Calculated properties

Crystal  Space group  Case  Functional  E_vac − EF [eV]
Sc6Sn2O  P-3m1  (0001) face, 20.4 Å film  LDA  3.47
Sc5Rh4Si10  P4/mbm  (221) surface, ending in ScSi4 over 3 Si  r2SCAN  4.24
CrB-type HfNi  -  (021) face, terminated by Ni over Ni  r2SCAN  4.19
Ca2Pd2In3  C2/m  (100) face, 9.5 Å film  PBEsol  3.43
Y2BC2  I4/mmm  (001) face  PBEsol  2.97
ZrCu5  F-43m  (110) face, terminated by ZrCu3 over 2 Cu  r2SCAN  3.84
Mo2CoB2  Immm  (011) face, no spin  r2SCAN  4.39
full-Heusler Fe2VSi  -  (111) face, terminated by half a plane of V over Fe  r2SCAN  3.60
In8Al  I4/mmm  (100) face, 15.2 Å film  HSE06  3.96
Mg2YAs2  -  (11-20) film, about 11 Å thick (on the ordered crystal's own axes), with Al for the outermost Mg  BLYP  3.54
FeCo2Ga  Fm-3m  (110) surface, 8.0 Å film  PBEsol  4.87
CaMgCu2Al2  Cmmm  (201) face  PBEsol  3.74